Simulation summary

According to r²SCAN shifted to the HSE06 gap, CuInZrSe3 (space group Cmcm) has a refractive index along the a axis at 589 nm of 4.47, an index of refraction for b-polarized light (589 nm) of 3.81 and a n (E ∥ c, λ = 589 nm) of 4.88.

According to r²SCAN+U+rVV10 shifted to the HSE06 gap, monoclinic KNaCoCl4 (space group P21/m) has an index of refraction for b-polarized light (589 nm) of 1.65, a refractive index (589 nm, 11° from c) of 1.66 and a principal refractive index at 589 nm (29° from a) of 1.67.

At the r²SCAN+U shifted to the HSE06 gap level, monoclinic Ac2NiRhO6 (space group P21/c) shows a refractive index (589 nm, 17° from c) of 1.88, an index of refraction for b-polarized light (589 nm) of 2.15 and a principal refractive index at 589 nm (53° from a) of 3.60.

According to r²SCAN shifted to the HSE06 gap, Y(SeO3)F (space group P-1) has a principal refractive index at 589 nm (19° from a) of 1.63, a refractive index (589 nm, 7° from c) of 1.75 and a RI at 589 nm (vibration direction 9° from b) of 1.81.

At the r²SCAN+rVV10 shifted to the HSE06 gap level, triclinic C14H12F3NO4 (space group P-1) shows a principal refractive index at 589 nm (36° from a) of 1.48, a refractive index (589 nm, 22° from c) of 1.80 and a RI at 589 nm (vibration direction 53° from b) of 2.17.

According to r²SCAN+rVV10 shifted to the HSE06 gap, monoclinic C2H8AsNO3 (space group P21) has an index of refraction for b-polarized light (589 nm) of 1.67, a refractive index (589 nm, nearly ⊥ ab plane) of 1.68 and a principal refractive index at 589 nm (5° from a) of 1.70.

According to r²SCAN shifted to the HSE06 gap+SOC, Ca2BiF (space group P21/c) has an index of refraction for b-polarized light (589 nm) of 3.40, a refractive index (589 nm, 9° from c) of 3.51 and an index of refraction at 589 nm approximately perpendicular to the bc-plane of 3.81.

At the r²SCAN shifted to the HSE06 gap level, rhombohedral K2SrBe2Cl8 (space group R-3m) shows an index of refraction at 589 nm for light polarized perpendicular to the c-axis of 1.68 and a n (E ∥ c, λ = 589 nm) of 1.69.

At the r²SCAN shifted to the HSE06 gap level, BaV2O6 (space group P21/c) shows an index of refraction at 589 nm approximately perpendicular to the bc-plane of 2.25, an index of refraction for b-polarized light (589 nm) of 2.31 and a refractive index (589 nm, 10° from c) of 2.40.

At the r²SCAN+rVV10 shifted to the HSE06 gap level, monoclinic SrPaBr6 (space group C2/c) shows a refractive index (589 nm, nearly ⊥ ab plane) of 1.75, a principal refractive index at 589 nm (3° from a) of 1.77 and an index of refraction for b-polarized light (589 nm) of 1.77.

According to r²SCAN+rVV10 shifted to the HSE06 gap, triclinic C16H12FNO3 (space group P-1) has a refractive index (589 nm, 20° from c) of 1.73, a RI at 589 nm (vibration direction 25° from b) of 1.78 and a principal refractive index at 589 nm (29° from a) of 1.98.

According to r²SCAN+rVV10 shifted to the HSE06 gap, monoclinic Cs2Ag2NpTe4 (space group C2/m) has a principal refractive index at 589 nm (10° from a) of 2.46, a RI at 589 nm (vibration direction 19° from b) of 2.65 and a refractive index (589 nm, 22° from c) of 2.71.